First-principles data

Compound, Space group, Functional, Result
Ba₃Sr₃Mn₂N₆, P6̄, DFT-PBEsol, cell volume 288.3 Å³; number of formula units Z 1
AgAu₂AsTe₄, I4̄2m, DFT-PBEsol, cell volume V 482.8 Å³; number of atoms in the cell 16
CsGaSeTe, Fmmm, DFT-PBEsol, unit-cell volume (Z = 8) 1058 Å³; volume per atom 33.07 Å³
Tl₂InGaTe₄, I4̄2m, r2SCAN+rVV10, unit cell volume 508.2 Å³; number of formula units Z 2
CaAuInGa, Amm2, DFT-r2SCAN, unit cell volume (16 atoms) 345.6 Å³; volume per atom 21.60 Å³
TiWRhCu, P4mm, PET-OMAD-S (machine-learned potential), volume of the unit cell (4 atoms) 56.35 Å³
NaLuPo₂, R3̄m, DFT-HSE06, volume of the unit cell (hexagonal axes) 398.9 Å³; number of atoms in the cell 12
GaAlP₂, P3m1, GFN1-xTB (tight binding), conventional cell volume 87.68 Å³; number of formula units Z 1
LiHfSe₂, P3̄m1, DFT-r2SCAN, unit-cell volume (Z = 1) 79.20 Å³
Zr₂Ta₄C₅, C2/m, DFT-r2SCAN, unit cell volume (Z = 2) 278.5 Å³
ordered Sn₀.₅Ge₀.₅O₂, I4₁md, rigid-ion Morse (force field), conventional cell volume (24 atoms) 256.5 Å³
TaNbAsP, Cm, DFT-r2SCAN, volume of the conventional unit cell 399.6 Å³; number of formula units Z 6; volume per atom 16.65 Å³
LiCaFeAs₂, Cccm, DFT-r2SCAN, unit cell volume (Z = 4) 383.2 Å³
pyrite FeS₂, -, DFT-PBEsol, unit-cell volume 150.8 Å³; number of atoms in the cell 12
Ba₂Sc₂Te₅, Cmcm, DFT-r2SCAN, volume of the unit cell (36 atoms) 1270 Å³
Sr₆MnO₈, Fm3̄m, r2SCAN+U, cell volume V (60 atoms) 999.0 Å³